Computed values

## hexagonal B2NdRu3 (No. 191)
r²SCAN results
relative spread of the superconducting gap over the Fermi surface (r2SCAN, with any SOC correction): 100 %
London magnetic penetration depth of the defect-free crystal (r2SCAN plus any SOC correction): 55 nm
clean-limit coherence length (r2SCAN, with any SOC correction): 131 nm
electron–phonon coupling constant times mean square phonon energy (r2SCAN, including any spin–orbit correction): 375 meV²
electron-phonon-coupling-weighted log-average phonon energy: 14.5 meV

## tetragonal RuV8 (No. 139)
r²SCAN results
relative spread of the superconducting gap over the Fermi surface (r2SCAN, with any SOC correction): 28 %
London magnetic penetration depth of the defect-free crystal (r2SCAN plus any SOC correction): 47 nm
clean-limit coherence length (r2SCAN, with any SOC correction): 21 nm
electron–phonon coupling constant times mean square phonon energy (r2SCAN, including any spin–orbit correction): 532 meV²
α²F-weighted log-average phonon energy from r2SCAN, including any correction for SOC: 19.9 meV
depairing current density Jd of the defect-free crystal: 213.31 MA/cm²